DFT results

Task: estimate the diffusion Monte Carlo on cohesion (with LDA's fixed nodes, against r2SCAN+rVV10) result for β-sodium disulfide.
Answer: DMC correction to the cohesive energy -0.06 eV per atom